DFT results

Cu₂Nb₄O₁₁ in Cc by r2SCAN meta-GGA => volume of the unit cell 839.1 Å³, number of formula units Z 4
FeNbSb half-Heusler by r2SCAN meta-GGA => volume of the unit cell 208.0 Å³, number of formula units Z 4
Hf₂InZn in I4/mmm by r2SCAN meta-GGA => volume of the unit cell 156.7 Å³, number of atoms in the cell 8
CdHg₄STe₄ in Imm2 by DFT (PBEsol) => volume of the unit cell 648.9 Å³, number of atoms in the cell 20, volume per atom 32.45 Å³
CHgNbZr in P6₃mc by r2SCAN meta-GGA => volume of the unit cell 134.4 Å³, number of formula units Z 2, volume per atom 16.80 Å³
Ag₂Pd₃ in Fmmm by EAM (force field) => volume of the unit cell (Z = 4) 310.5 Å³
F₂HfTe in R3m by r2SCAN meta-GGA => volume of the unit cell (hexagonal axes, 12 atoms) 195.6 Å³
trigonal F₃La by r2SCAN meta-GGA => volume of the unit cell (24 atoms) 328.6 Å³, volume per atom 13.69 Å³
CCl₃La₄NTe in R3m by r²SCAN+D4 => volume of the unit cell (hexagonal axes, 30 atoms) 817.8 Å³
In₂Lu₃YZn₂ in P4̄m2 by r2SCAN meta-GGA => volume of the unit cell 186.0 Å³, number of formula units Z 1
C₂Si₃ in Imm2 by DFT (PBEsol) => volume of the unit cell 235.7 Å³, number of formula units Z 4, volume per atom 11.78 Å³
Al₄SSe₃ in P3m1 by rev-vdW-DF2 => volume of the unit cell 388.0 Å³, number of formula units Z 2
Pb4Zr3TiO12 in Pm by r2SCAN meta-GGA => volume of the unit cell 284.2 Å³, number of atoms in the cell 20
Y4CuS3 in Pm-3m by HSE06 hybrid DFT => volume of the unit cell 173.0 Å³, number of formula units Z 1
Cu₂TaTi in P6̄m2 by r²SCAN+SOC => volume of the unit cell (4 atoms) 59.11 Å³
Al₃Cu₂La in P6/mmm by HISS => volume of the unit cell 106.5 Å³, number of atoms in the cell 6, volume per atom 17.75 Å³